crystal & symmetry & system & theory & result \\
\hline
Co$_3$FeN$_4$ & No. 215 & - & r²SCAN & E$_f$ 0.06 eV/atom \\
ordered Mg$_{0.2}$Cd$_{0.8}$S & No. 82 & at 300 K & r2SCAN+rVV10 & frequency below which phonons contribute 50% of κ$_L$ in 100 nm grains 37 cm-1; frequency below which phonons contribute 90% of κ$_L$ in 100 nm grains 78 cm-1 \\
SrGaNbO5 & C2/c & electrons & r2SCAN + spin-orbit coupling & Seebeck coefficient S at T = 600 K and doping concentration 1e+18 cm⁻³ -677 μV/K; Seebeck coefficient S at T = 600 K and doping concentration 1e+19 cm⁻³ -480 μV/K; Seebeck coefficient S at T = 600 K and doping concentration 1e+20 cm⁻³ -294 μV/K; Seebeck coefficient S at T = 600 K and doping concentration 1e+21 cm⁻³ -151 μV/K \\
BaPdGa (001) & No. 198 & 10.2 Å film & HSE & work function 2.78 eV \\